DFT results

r²SCAN+rVV10 run on CaPtO3 (110)/tetragonal HfO2 (100) stack finished: work of separation = 2.55 J/m², shortest distance across = 2.03 Å, interface dipole = 0.622 eV
r²SCAN+rVV10 run on Sr2Nb5O9 (001)/Hf3Al3C5 (0001) stack finished: work of separation = 2.10 J/m², shortest distance across = 1.88 Å, contact potential = -0.31 eV